| formula | symmetry | case | theory | result |
|---|---|---|---|---|
| CsKNaSb | F-43m | element: Na | PBEsol, harmonic | softest optical mode frequency at q = 0 in GGA-PBEsol (negative if unstable) 59 1/cm; highest Γ-point phonon frequency without LO-TO splitting (PBEsol) 121 1/cm; lowest cell-doubling zone-boundary phonon frequency from PBEsol (imaginary frequencies given as negative) 27 1/cm; PBEsol minimum phonon frequency ω_min (negative if imaginary, otherwise set to 0) 0 1/cm; highest phonon frequency calculated with PBEsol 144 1/cm; average phonon wavenumber in GGA-PBEsol 83 1/cm |
| ordered Cd0.5Zn0.5Sn2O5 | No. 38 | (010) biaxial strain, ε = -2% | optB88-vdW | calculated smallest direct gap 0.977 eV |
| NiTiAs | No. 189 | - | r2SCAN+rVV10 | maximum on-site magnetic moment 0.58 Bohr magnetons; magnetic polarization J 0.00 T; spin polarization ratio at the Fermi energy (absolute value) 0.0 %; FM stabilisation energy against the most favourable competing order -20 meV per magnetic atom |
| Pd2MgSb | No. 225 | - | r2SCAN, from the optical spectrum | intraband plasma energy ħω_p 5.83 eV |
| ordered Mg0.5Zn0.5O | No. 160 | (0001) biaxial strain, ε = +0.75% | PET-MAD-S 1.6 (machine-learned potential) | min. optical phonon freq. at Γ (imag. as negative) 123.8 1/cm |
| Cr2KCl5 | No. 123 | - | PBE | energy above the convex hull of competing phases 71 meV atom⁻¹ |
| ThY2O4F2 | No. 164 | - | r²SCAN | total magnetic moment per atom 0.00 Bohr magnetons per atom |
| Sc2AlGaO6 | R3 | - | PBEsol | static relative permittivity 16.4 |